With PET-OMat-S (machine-learned potential), we obtain for TiVF6 (I4/mmm) an elastic Debye temperature of 494.5 K.

Calculations on CdSnF₆ (R3̄) with PBEsol yield a shear modulus (Hill average) of 15.16 GPa, a Young's modulus (Hill average) of 33.46 GPa, an elastic constant C11 of 28.26 GPa, an elastic constant C12 of -5.50 GPa and an elastic constant C13 of 15.98 GPa.

Calculations on PrCrO4 (I41/amd) with HSE06 (remark: 4f moments left out) yield a largest atomic moment of 0.75 μB, a magnetisation of 0.00 T and a lead of parallel spins over the best other order of -7 meV per magnetic atom.

Calculations on AcMgPtZn₂ (Imm2) with r2SCAN yield a states at the Fermi level per eV per atom of its element (Ac 6d) of 0.93, a states at the Fermi level per eV per atom of its element (Ac 5f) of 0.20, a states at the Fermi level per eV per atom of its element (Pt 5d) of 0.19 and a states at the Fermi level per eV per atom of its element (Zn 3d) of 0.008.